Computed values

According to r²SCAN, AgCdCuGeSe2Te2 in P1 (-2% uniaxial strain along [010]) has a longest Ag bond length in the first coordination shell of 2.769 Å and a ⟨ε⊥⟩ of 0.835 %.